DFT results

Cs2 Hf1 Li2 Po4 (C222) | r2SCAN+rVV10 shifted to the HSE06 gap | calculated onset above band gap: 0.56 eV | onset of direct absorption at 10 per μm: 2.95 eV | direct absorption at 589 nm: 0.00 per μm | efficiency of an ideal solar cell 0.5 μm thick by direct absorption: 9.4 %